vdW-DF2 gives K2TlBr3 in Immm a volume of the conventional unit cell (Z = 2) of 464.9 Å³.

SG4 gives MgAg3 in I4/mmm, tetragonal a cell volume (8 atoms) of 135.8 Å³.

r²SCAN gives NaBaTiNbO6 in R3m, rhombohedral a unit cell volume (hexagonal axes) of 381.0 Å³ and a number of atoms in the cell of 30.

r²SCAN+rVV10 predicts that Si4BC4S in P3m1, trigonal has a volume of the conventional unit cell of 220.6 Å³ and a number of formula units Z of 2.